Crystal  Space group  Case  Method  Result
vanadium cobalt gallium antimonide (V<sub>2</sub>Co<sub>2</sub>GaSb)  I-42d  evaluated at temperature T = 300 K  DFT (r2SCAN)  cubic forces at classical thermal displacements percent of harmonic 13; four phonon percent of heat carrying phonons scattering 3; tunnelling percent of conductivity 2
hafnium titanium nitride (Hf<sub>2</sub>TiN)  Immm  -  r²SCAN+DMFT at 600 K with a fixed double counting, paramagnetic  paramagnet's gap by DMFT 0.0 eV; mass enhancement by DMFT 1.10; electronic heat capacity coefficient γ by DMFT, per formula unit 4.2 mJ/(mol K²); largest instantaneous local moment along one axis by DMFT 1.52 μB; paramagnet's largest lasting local moment along one axis by DMFT 0.10 μB